Computed values

DFT-r2SCAN gives SmRhSi3 (I4mm, tetragonal) a conventional cell volume of 172.2 Å³ and a number of formula units Z of 2. DFT-r2SCAN gives Hf3Ti2In3 (P6_3/mcm, hexagonal) a conventional cell volume of 332.2 Å³ and a number of atoms in the cell of 16. DFT-PBEsol predicts that CsSbSe2 (P21/c) has a conventional cell volume (Z = 4) of 554.9 Å³ and a volume per atom of 34.68 Å³. r²SCAN+rVV10 gives HfSSe (C2/m) a conventional cell volume of 286.4 Å³ and a number of atoms in the cell of 12. PET-OMAD-S (machine-learned potential) gives ScInO3 (P63/mmc) a conventional cell volume of 127.4 Å³, a number of formula units Z of 2 and a volume per atom of 12.74 Å³. SevenNet-l3i5+D3(BJ) (machine-learned potential) gives Al2SeS (R3m, rhombohedral) a conventional cell volume (hexagonal axes) of 272.8 Å³ and a number of formula units Z of 3. rVV10 predicts that MnGa4 (Im-3m) has a conventional cell volume of 180.4 Å³, a number of formula units Z of 2 and a volume per atom of 18.04 Å³. r²SCAN+D3(BJ)-ATM gives GeAs2 (Pbam, orthorhombic) a conventional cell volume (24 atoms) of 577.4 Å³.